We ran BEEF-vdW on CaMg2Cu2 [#139] and found that its total magnetic moment is 0.00 μB/formula unit. When MnFe6 [#12] is calculated with PBEsol (remark: not the ground state; doubtful), the total magnetic moment is 0.92 μB/formula unit. When TcRuB4 [#59] is calculated with r²SCAN, the total magnetic moment per formula unit is 0.00 μB. When YAuPb [#216] is calculated with PBE, the net magnetic moment is 0.00 μB per formula unit.